PuMgSbI (space group R-3m, no. 166) was studied in HSE06, where its calculated bandgap energy equals 0.17 eV.